Calculated properties

We ran rev-vdW-DF2 on rhombohedral Y4C2Se (R-3m) and found that its unit cell volume (hexagonal axes) is 451.5 Å³ and its number of formula units Z is 3. We ran SevenNet-0 (machine-learned potential) on TaW2MoP4 (Pmm2) and found that its unit cell volume is 119.1 Å³ and its number of atoms in the cell is 8. We ran r2SCAN+rVV10 on TlBiSCl2 (Pnma) and found that its unit cell volume (Z = 4) is 560.8 Å³. When orthorhombic molybdenum oxide trifluoride (Cmcm) is calculated with HSE06+D3, the unit cell volume (20 atoms) is 262.2 Å³. We ran PBEsol on BaYAg2 (P4/mmm) and found that its unit cell volume is 107.8 Å³, its number of formula units Z is 1 and its volume per atom is 26.96 Å³. When schafarzikite (FeSb2O4) is calculated with r2SCAN+U, the unit cell volume (Z = 4) is 447.2 Å³. We ran r2SCAN on MgCd3STe3 (R3m) and found that its unit cell volume (hexagonal axes) is 773.9 Å³ and its number of formula units Z is 3. When orthorhombic WTiB (Fmmm) is calculated with r2SCAN, the unit cell volume (24 atoms) is 293.0 Å³. When zinc-blende InAs (F-43m) is calculated with PBE, the unit cell volume is 235.4 Å³ and the number of formula units Z is 4. When monoclinic IrO7N2 (C2/c) is calculated with r2SCAN+rVV10, the unit cell volume (Z = 4) is 529.2 Å³. When GeSiO4 (P21/c) is calculated with PET-OMAD-S (machine-learned potential), the unit cell volume is 103.3 Å³ and the number of formula units Z is 2. When Sc2GeTe (I-42d) is calculated with r2SCAN+D3(BJ), the unit cell volume (16 atoms) is 504.5 Å³. When pyrochlore silver metaantimonate is calculated with MS2, the unit cell volume is 1096 Å³, the number of formula units Z is 16 and the volume per atom is 13.70 Å³. When orthorhombic PbSnSeTe (Pmc21) is calculated with r2SCAN+rVV10, the unit cell volume (Z = 2) is 243.4 Å³. We ran r2SCAN+SOC on Ca2ZnSn2 (C2/m) and found that its unit cell volume is 528.4 Å³ and its number of formula units Z is 4. When TiMnCrO6 (P312) is calculated with MACE-MPA-0 (machine-learned potential) (remark: not the ground state), the unit cell volume is 90.70 Å³ and the number of formula units Z is 1. When orthorhombic NiFeB2 (Amm2) is calculated with LDA, the unit cell volume (Z = 2) is 60.51 Å³. We ran HISS on CoNiGe2Si2 (R-3m) and found that its unit cell volume (hexagonal axes, Z = 3) is 239.8 Å³. When orthorhombic Hg2SeTe (Pmmn) is calculated with PBEsol, the unit cell volume is 200.3 Å³ and the number of formula units Z is 2. When rhombohedral Ni4Gd7Sb7 (R3) is calculated with r2SCAN, the unit cell volume (hexagonal axes) is 1339 Å³, the number of formula units Z is 3 and the volume per atom is 24.80 Å³. When monoclinic SbAsO3 (Pc) is calculated with HSE06+D3, the unit cell volume (Z = 4) is 319.6 Å³. We ran PBE on CdMg2Zn2O5 (Cm) and found that its unit cell volume is 261.2 Å³ and its number of formula units Z is 2. We ran r2SCAN on Ni2FeO4 (Fd-3m) and found that its unit cell volume (Z = 8) is 549.9 Å³. We ran r2SCAN on C49 TiSi2 (Cmcm) and found that its unit cell volume (Z = 4) is 169.9 Å³. We ran r2SCAN on orthorhombic Ga3RhCa4 (Pmm2) and found that its unit cell volume is 202.2 Å³, its number of formula units Z is 1 and its volume per atom is 25.27 Å³. We ran Stillinger-Weber (force field) on orthorhombic ZnCd3Se4 (Amm2) and found that its unit cell volume (16 atoms) is 422.1 Å³. When trigonal AgTiB (P-3m1) is calculated with r2SCAN, the unit cell volume (6 atoms) is 78.78 Å³. When KLiS (P63/mmc) is calculated with HSE06, the unit cell volume (Z = 2) is 136.8 Å³. When orthorhombic Fe5DyP3 (Pnma) is calculated with r2SCAN, the unit cell volume is 477.4 Å³ and the number of atoms in the cell is 36. When Ga4AlP5 (R3m) is calculated with PET-OMat-S+D3(BJ) (machine-learned potential), the unit cell volume (hexagonal axes) is 605.6 Å³, the number of formula units Z is 3 and the volume per atom is 20.19 Å³. When tetragonal Hf2PbBaO6 (P4/mmm) is calculated with r2SCAN, the unit cell volume is 142.1 Å³, the number of atoms in the cell is 10 and the volume per atom is 14.21 Å³. When rhombohedral Zn2HgSn2Te5 (R3m) is calculated with MACE-MPA-0 (machine-learned potential), the unit cell volume (hexagonal axes) is 1108 Å³ and the number of atoms in the cell is 30.